Simulation summary

With DFT (LDA), we obtain for Cu2Al2SSe3 (C2) a cell volume V of 319.3 Å³ and a number of formula units Z of 2.

Calculations on Pb2RuNbO6 (P4/mmm) with DFT-PBE yield a unit cell volume of 131.7 Å³, a number of formula units Z of 1 and a volume per atom of 13.17 Å³.

Calculations on V4WRu5 (P4/mmm) with DFT-r2SCAN yield a unit cell volume of 136.8 Å³, a number of formula units Z of 1 and a volume per atom of 13.68 Å³.

Calculations on Mg3N (P6322) with DFT-PBEsol yield a volume of the unit cell (8 atoms) of 128.7 Å³.